Simulation summary

| crystal | space group | method | result |
|---|---|---|---|
| Ag2AlCu | #119 | AM05 | volume of the conventional unit cell (Z = 2) 118.0 Å³ |
| C6H12N3OP | #160 | rVV10 | volume of the conventional unit cell (hexagonal axes, 69 atoms) 537.7 Å³; volume per atom 7.793 Å³ |
| GeO7Sc2Si | #8 | DFT (r2SCAN) | volume of the conventional unit cell (Z = 2) 263.3 Å³ |
| SrAuZnSi2 | I-4m2 | DFT (r2SCAN) | volume of the conventional unit cell 192.6 Å³; number of formula units Z 2 |
| ClH5O2Si2 | #4 | r2SCAN+rVV10 | volume of the conventional unit cell (Z = 2) 264.8 Å³ |
| AgCu2 | I4/mmm | r2SCAN+rVV10 | volume of the conventional unit cell (Z = 2) 79.80 Å³; volume per atom 13.30 Å³ |
| BeNa2O4Ti | #7 | DFT (r2SCAN) | volume of the conventional unit cell (Z = 2) 190.7 Å³ |
| ferroelectric LiNbO3 | R3c | vdW-DF-C09 | volume of the conventional unit cell (hexagonal axes, Z = 6) 317.7 Å³; volume per atom 10.59 Å³ |
| MnB | Cmcm | DFT (r2SCAN) | volume of the conventional unit cell 66.72 Å³; number of formula units Z 4 |
| Cl4K2Zn | #62 | r2SCAN+rVV10 | volume of the conventional unit cell (28 atoms) 768.0 Å³ |
| Mg4SSe4Sn | #160 | DFT-PBEsol | volume of the conventional unit cell (hexagonal axes) 630.4 Å³; number of atoms in the cell 30 |
| ordered Ga0.8Al0.2P0.8As0.2 | #8 | DFT-PBEsol | volume of the conventional unit cell 412.8 Å³; number of atoms in the cell 20 |